compound; functional; remark; result; measured
R-3m GeSb2Te4(0001) on top of F-43m AlSb(111)B; r2SCAN+rVV10 with HSE06 band edges; -; conduction band discontinuity ΔE_c (positive if higher in GeSb2Te4) -1.55 eV; -
Fd-3m C(111) on top of Fd-3m Si(111); r2SCAN+rVV10 with HSE06 band edges; -; conduction band discontinuity ΔE_c (positive if higher in C) 3.25 eV; C on Si: Schottky barrier for electrons = 0.55 eV (lightly doped n-type, diode saturation current)
I-42d MgGeP2(101) on top of I-42d CuGaSe2(101), lattice match 2; r2SCAN+rVV10 with HSE06 band edges; this method missed its lab check; conduction band discontinuity ΔE_c (positive if higher in MgGeP2) 0.48 eV; -
R-3m Bi2Te2Se(0001) on top of P63/mmc MoTe2(0001); r2SCAN+rVV10 with HSE06 band edges; -; conduction band discontinuity ΔE_c (positive if higher in Bi2Te2Se) -0.975 eV; -
P3121 AlAsO4(01-12) on top of P2/c InNbO4(010); r2SCAN+rVV10 with HSE06 band edges; -; conduction band discontinuity ΔE_c (positive if higher in AlAsO4) 1.31 eV; -